DFT results

compound	space group	functional	result
Sr3Pd2Zn3	Cmcm	DFT (r2SCAN)	reflection dip wavelength λ_dip 630 nm; dip reflectivity R_dip 60 %
PaSnCl6	R-3	r2SCAN+rVV10	Cl 3p electron count per atom (filled states) 5.3; centroid of the occupied Cl 3p PDOS (E_VBM = 0) -4.09 eV